Simulation summary

[r2SCAN] Sr2TaNbO6 in Fm-3m: DOS at E_F = 0.24 per eV per atom
[r2SCAN] Mg3Ag2Zn4 in C2/m: DOS at E_F = 0.22 per eV per atom
[r2SCAN] CaSc4Pd5 in P4/mmm: DOS at E_F = 0.53 per eV per atom
[r2SCAN] ZnAl2 in Pnma: DOS at E_F = 0.34 per eV per atom
[r2SCAN] Cu4Au4Sn in I4/m: DOS at E_F = 0.32 per eV per atom
[r2SCAN] YSc2GeC in P4/mmm: DOS at E_F = 0.47 per eV per atom
[r2SCAN] ScHf2Rh4Zn in R-3m: DOS at E_F = 0.59 per eV per atom
[r2SCAN] Mg3IrSi3 in C2/m: DOS at E_F = 0.27 per eV per atom
[r2SCAN+rVV10] Rb2U2ZrSe6 in C2/m: DOS at E_F = 0.097 per eV per atom
[r2SCAN] Ti3Ga2Al in Cmmm: DOS at E_F = 0.65 per eV per atom
[r2SCAN] Pt3GaB in R32: DOS at E_F = 0.23 per eV per atom
[r2SCAN] La8AuAl2 in C2/m: DOS at E_F = 0.83 per eV per atom
[r2SCAN] OsB2 in P63/mmc: DOS at E_F = 0.31 per eV per atom
[r2SCAN] YSc3Zr2N6 in C2/m: DOS at E_F = 0.20 per eV per atom
[r2SCAN] YHf2Pd9 in P4/mmm: DOS at E_F = 0.12 per eV per atom
[r2SCAN] MgCo3Ru3P4 in P-6m2: DOS at E_F = 0.59 per eV per atom
[r2SCAN] CaYPt in Pnma: DOS at E_F = 0.84 per eV per atom
[r2SCAN] Ti5In4 in I4/mmm: DOS at E_F = 0.55 per eV per atom
[r2SCAN] ScPd2 in C2/m: DOS at E_F = 0.42 per eV per atom
[r2SCAN] Y3Pd3Cu in Imm2: DOS at E_F = 0.47 per eV per atom
[r2SCAN] Ti2CrNiRh2Al2 in P-4m2: DOS at E_F = 0.50 per eV per atom
[r2SCAN] Sc7Zr5 in Cm: DOS at E_F = 1.16 per eV per atom
[r2SCAN] Sr3In3Ga8 in Immm: DOS at E_F = 0.31 per eV per atom
[r2SCAN+U] EuV(PO4)2 in C2/m: DOS at E_F = 0.70 per eV per atom
[r2SCAN] Eu2F5 in C2/c: DOS at E_F = 1.51 per eV per atom
[r2SCAN] Rh2Pt3Sn in Fddd: DOS at E_F = 0.91 per eV per atom
[r2SCAN] Ti8Co2PdSb4 in I-42m: DOS at E_F = 0.53 per eV per atom
[r2SCAN] BaPd4Ga6 in P-6m2: DOS at E_F = 0.31 per eV per atom
[r2SCAN] Sc4AuGaO in Cmcm: DOS at E_F = 0.28 per eV per atom
[r2SCAN] Ta2Nb2In in C2/m: DOS at E_F = 0.89 per eV per atom
[r2SCAN] Th6TcIn2 in P-62m: DOS at E_F = 0.83 per eV per atom
[r2SCAN+rVV10] BaPdSb in I4_1md: DOS at E_F = 0.53 per eV per atom